HSE06 gives IrNiZr₄Ge₂Si₂ (Cm) a volume of the unit cell of 334.9 Å³ and a number of formula units Z of 2.

r2SCAN predicts that ScHfPd4Ga2 (P-6m2) has a volume of the unit cell of 135.2 Å³ and a number of atoms in the cell of 8.

LDA predicts that delafossite copper gallium oxide has a volume of the unit cell (hexagonal axes, Z = 3) of 129.4 Å³.

PBEsol predicts that hexagonal lanthanum oxysulfide has a volume of the unit cell of 95.96 Å³ and a number of formula units Z of 1.

r2SCAN predicts that ScCdKTe₃ (Cmcm) has a volume of the unit cell of 792.7 Å³, a number of atoms in the cell of 24 and a volume per atom of 33.03 Å³.

AM05 gives CuAu-ordered InGaP2 (P-4m2) a volume of the unit cell of 92.30 Å³ and a number of atoms in the cell of 4.

r²SCAN+rVV10 gives Sr8As5P (I-4) a volume of the unit cell of 825.2 Å³ and a number of atoms in the cell of 28.

HSE06 gives Hf2NbIn (Cmcm) a volume of the unit cell (Z = 4) of 331.9 Å³ and a volume per atom of 20.75 Å³.

PBE gives Ga₄P₃As (Amm2) a volume of the unit cell of 344.7 Å³ and a number of formula units Z of 2.

r2SCAN gives GaInN₂ (P4̄m2) a volume of the unit cell of 481.0 Å³, a number of formula units Z of 9 and a volume per atom of 13.36 Å³.

PET-OMAD-S (machine-learned potential) gives GaBAs2 (Cm) a volume of the unit cell (32 atoms) of 570.8 Å³ and a volume per atom of 17.84 Å³.

r²SCAN+rVV10 predicts that PtTaTe₃ (C2/m) has a volume of the unit cell of 1044 Å³, a number of formula units Z of 8 and a volume per atom of 26.10 Å³.

LDA gives Hg₂PBr (R3m) a volume of the unit cell (hexagonal axes) of 332.4 Å³ and a number of formula units Z of 3.

SevenNet-0 (machine-learned potential) gives Ba3Ta2O8 (R-3m) a volume of the unit cell (hexagonal axes) of 709.5 Å³ and a number of formula units Z of 3.

r2SCAN predicts that lead(IV) sulfide (I4/mcm) has a volume of the unit cell (Z = 4) of 285.9 Å³.

HSE06 predicts that PbRhSc (Pnma) has a volume of the unit cell of 241.6 Å³, a number of atoms in the cell of 12 and a volume per atom of 20.13 Å³.

EAM (force field) predicts that FePtPd3Ni3 (Pmm2) has a volume of the unit cell (Z = 1) of 103.8 Å³.

GFN1-xTB (tight binding) gives palladium a volume of the unit cell of 63.26 Å³ and a number of atoms in the cell of 4.

HSE06 gives SnCSi₆ (P4̄2m) a volume of the unit cell (Z = 1) of 148.3 Å³.

r2SCAN predicts that Ga₂Pt₈Cr (C2/m) has a volume of the unit cell of 330.2 Å³ and a number of formula units Z of 2.

N12 gives BiRbFr₂H₂F₄ (I4/mmm) a volume of the unit cell of 477.6 Å³ and a number of atoms in the cell of 20.

r2SCAN gives AlY₂N₃ (Immm) a volume of the unit cell (Z = 2) of 152.9 Å³.

SevenNet-0 (machine-learned potential) gives Ga₂PtFe (P4/mmm) a volume of the unit cell of 55.14 Å³, a number of formula units Z of 1 and a volume per atom of 13.79 Å³.

PET-OMat-S (machine-learned potential) predicts that ZnHgCd₂Te₄ (Cm) has a volume of the unit cell of 555.0 Å³, a number of formula units Z of 2 and a volume per atom of 34.69 Å³.

PBEsol gives rhombohedral LaAlO3 (R-3c) a volume of the unit cell (hexagonal axes, 30 atoms) of 324.5 Å³.

r2SCAN predicts that HfCa₂O₄ (Pbam) has a volume of the unit cell of 183.6 Å³, a number of atoms in the cell of 14 and a volume per atom of 13.11 Å³.

r²SCAN+U gives TiPt₂O₆ (P4₂/mnm) a volume of the unit cell (18 atoms) of 193.7 Å³.

r2SCAN predicts that CuPd₆Ba₂P (R3̄m) has a volume of the unit cell (hexagonal axes, 30 atoms) of 617.8 Å³.

LDA gives Hg₃MgSeTe₂S (Pm) a volume of the unit cell of 233.2 Å³ and a number of atoms in the cell of 8.

r2SCAN predicts that NiMnZr₄P₂ (Pm) has a volume of the unit cell (Z = 1) of 137.4 Å³.

r2SCAN gives Ag2MgSnS4 (P-42m) a volume of the unit cell of 190.9 Å³ and a number of formula units Z of 1.

r²SCAN+rVV10+SOC gives Hg₂MgSe₃ (Cm) a volume of the unit cell (24 atoms) of 666.4 Å³.